Calculated properties

Calculations on orthorhombic vanadium tetrasulfide (VS₄) in Cccm with DFT-r2SCAN yield a cell volume (Z = 4) of 457.6 Å³ and a volume per atom of 22.88 Å³.

Calculations on B2 PdAl with MS2 yield a cell volume of 28.24 Å³, a number of formula units Z of 1 and a volume per atom of 14.12 Å³.